r²SCAN gives LaGe on InAs(001) an interface energy of -0.58 J/m².
r²SCAN gives hafnium diboride on zinc selenide (001) an interface energy of 1.00 J/m².
r²SCAN gives Os on Ga2AsSb(110) an interface energy of 1.40 J/m².
r²SCAN predicts that ZrNi<sub>2</sub>Ga on aluminum arsenide (110) has an interface energy of 0.49 J/m².
r²SCAN predicts that ZrNi2Si2 on O-terminated diamond(001) has an interface energy of -4.96 J/m².
r²SCAN gives hafnium diboride on SiGe(100) an interface energy of 2.05 J/m².
r²SCAN predicts that ScPt3 on InP(001) has an interface energy of 0.51 J/m².
r²SCAN predicts that Ni2In3 on CdTe(001) has an interface energy of 0.71 J/m².
r²SCAN gives iridium oxide on InGaAs<sub>2</sub>(110) an interface energy of -1.50 J/m².
r²SCAN predicts that gadolinium disilicide on silicon(100), with Se segregation has an interface energy of 0.36 J/m².
r²SCAN gives Eu on CdTe(001) an interface energy of -4.30 J/m².
r²SCAN predicts that Mo3Ge on Cd2SeTe(110) has an interface energy of 1.58 J/m².
r²SCAN predicts that GdB2 on α-Ga2O3(0001) has an interface energy of -3.29 J/m².
r²SCAN gives Rh<sub>2</sub>Ge on beryllium telluride (001) an interface energy of 1.03 J/m².
r²SCAN gives YSn<sub>3</sub> on beryllium telluride (001) an interface energy of -0.19 J/m².
r²SCAN gives zirconium carbide on 4H-SiC(000-1) an interface energy of 1.85 J/m².